Simulation summary

BaCaMg2Au4Sn2 (C222)
functional: HSE12s
cell volume: 492.1 Å³
number of formula units Z: 2

SnBiSbTe4 (R3m, No. 160)
functional: LDA
conventional cell volume (hexagonal axes): 650.9 Å³
number of formula units Z: 3

CdSnO2 (P4mm)
functional: PBE+D3(BJ)
conventional cell volume: 68.12 Å³
number of formula units Z: 1

B2 ScCd
functional: r2SCAN
unit cell volume (2 atoms): 43.64 Å³